Computed values

Within rev-vdW-DF2, Nb3S2 [I4/mmm] is found to have a volume of the conventional unit cell (Z = 2) of 171.2 Å³.
RbZn4As3 [P4/mmm] was studied in PET-OMAD-S (machine-learned potential), where its volume of the conventional unit cell (8 atoms) equals 173.9 Å³ and its volume per atom equals 21.73 Å³.
Within revTPSS, ordered Sn0.625Si0.375 [P1] is found to have a volume of the conventional unit cell of 203.4 Å³ and a number of atoms in the cell of 8.
Within MS-B86bl, SrPt4Ag [F-43m] is found to have a volume of the conventional unit cell of 438.6 Å³ and a number of atoms in the cell of 24.
CsPbBi [Pc] was studied in r2SCAN meta-GGA, where its volume of the conventional unit cell (Z = 4) equals 531.5 Å³ and its volume per atom equals 44.29 Å³.
Ca3Cr2O7 [I4/mmm] was studied in CHGNet 0.3.0 (machine-learned potential) (remark: not the ground state), where its volume of the conventional unit cell equals 282.1 Å³, its number of atoms in the cell equals 24 and its volume per atom equals 11.76 Å³.
PtTl4 [Im-3m] was studied in DFT (PBE), where its volume of the conventional unit cell (Z = 2) equals 308.4 Å³.
Within DFT (PBE), Nb2Ru3 [R-3m] is found to have a volume of the conventional unit cell (hexagonal axes) of 232.5 Å³ and a number of atoms in the cell of 15.
ZrFePt2 [C2/m] was studied in HISS (remark: doubtful), where its volume of the conventional unit cell (Z = 2) equals 127.6 Å³ and its volume per atom equals 15.95 Å³.
hexagonal YFeO3 [P63/mmc] was studied in DFT-LDA (remark: not the ground state; doubtful), where its volume of the conventional unit cell (Z = 2) equals 116.4 Å³.
Within HSE06 hybrid DFT, PbAuF3 [I4/mmm] is found to have a volume of the conventional unit cell of 358.4 Å³, a number of formula units Z of 4 and a volume per atom of 17.92 Å³.
Ga5AlN6 [P31m] was studied in r2SCAN meta-GGA, where its volume of the conventional unit cell equals 135.1 Å³ and its number of formula units Z equals 1.
Within r2SCAN meta-GGA, Mg3HgAu2 [P4/mmm] is found to have a volume of the conventional unit cell of 110.6 Å³ and a number of formula units Z of 1.
WCoGe [P63mc] was studied in optB86b-vdW, where its volume of the conventional unit cell (Z = 2) equals 81.53 Å³ and its volume per atom equals 13.59 Å³.
Within DFT (PBE), ZrNb3N4 [R-3m] is found to have a volume of the conventional unit cell (hexagonal axes, 24 atoms) of 266.3 Å³.
Within rev-vdW-DF2, SnGe3Se4 [Cc] is found to have a volume of the conventional unit cell of 784.3 Å³ and a number of formula units Z of 4.
K2PdP2 [Cmcm] was studied in r2SCAN+rVV10, where its volume of the conventional unit cell equals 514.0 Å³ and its number of formula units Z equals 4.
Within SevenNet-l3i5 (machine-learned potential), ZrNb2N3 [C2/m] is found to have a volume of the conventional unit cell (24 atoms) of 274.3 Å³.
L12 Cu3Al was studied in EAM (force field), where its volume of the conventional unit cell equals 53.04 Å³ and its number of atoms in the cell equals 4.
Within r2SCAN meta-GGA, La4YMg3 [P4/mmm] is found to have a volume of the conventional unit cell (Z = 1) of 262.2 Å³ and a volume per atom of 32.77 Å³.
Ge2O3 [P21/c] was studied in DFT (PBEsol), where its volume of the conventional unit cell (Z = 4) equals 218.0 Å³ and its volume per atom equals 10.90 Å³.
Ta4Ru [I4/m] was studied in HSE06 hybrid DFT, where its volume of the conventional unit cell equals 170.1 Å³ and its number of formula units Z equals 2.
Sn2NbS2 [R3m] was studied in r2SCAN meta-GGA, where its volume of the conventional unit cell (hexagonal axes, 15 atoms) equals 333.4 Å³.
LuAg2 [I4/mmm] was studied in DFT (PBE), where its volume of the conventional unit cell equals 124.4 Å³, its number of formula units Z equals 2 and its volume per atom equals 20.73 Å³.